Within HSE06, Sn7Ge3O20 in Cmmm is found to have a calculated minimum direct band gap of 2.99 eV, a calculated electronic band gap E_g with SOC included of 2.99 eV, a theoretical density of 6.79 g/cc and a signed distance to the hull of all other phases (positive above) of 29 meV/atom.

Within r²SCAN, Sb2Se3O9 in P2_1/c is found to have a hole polaron level above the VBM of 1.94 eV and an E_ST(h⁺) of 0.78 eV.

Cd3Ru2V3Ti2 in P4/mmm was studied in r²SCAN, where its formation energy equals -0.25 eV/atom.

In4B2As5Sb in P3m1 was studied in BEEF-vdW, where its bulk elastic modulus equals 51 GPa.